DFT results

In the lab, Mg2C3 (C2/m) shows a bulk modulus of 103 GPa (β, monoclinic). Within r2SCAN, Mg2C3 (C2/m) is found to have a first-order pressure coefficient of the electronic gap of 18.8 meV/GPa, a calculated hydrostatic deformation potential of the gap (dE_g/dlnV) of -2.13 eV, a calculated logarithmic volume derivative of the minimum direct bandgap of -3.33 eV and a bulk modulus of elasticity of 113 GPa.
Within r²SCAN+U+rVV10, NiC4O4·4H2O (C2/c) is found to have a first-order pressure coefficient of the electronic gap of -122 meV/GPa, a calculated hydrostatic deformation potential of the gap (dE_g/dlnV) of 3.07 eV, a calculated logarithmic volume derivative of the minimum direct bandgap of 3.07 eV, a d ln M/d ln V of -0.01 and a bulk modulus of elasticity of 25.1 GPa.
Within r²SCAN+rVV10, GaSbCl6 (P21/c) is found to have a first-order pressure coefficient of the electronic gap of -129 meV/GPa, a calculated hydrostatic deformation potential of the gap (dE_g/dlnV) of 1.22 eV, a calculated logarithmic volume derivative of the minimum direct bandgap of 1.27 eV and a bulk modulus of elasticity of 9.4 GPa.
C20H20Cl4I2N4 (P-1) was studied in r²SCAN+rVV10, where its first-order pressure coefficient of the electronic gap equals -67.2 meV/GPa, its calculated hydrostatic deformation potential of the gap (dE_g/dlnV) equals 0.80 eV, its calculated logarithmic volume derivative of the minimum direct bandgap equals 0.34 eV and its bulk modulus of elasticity equals 12.0 GPa.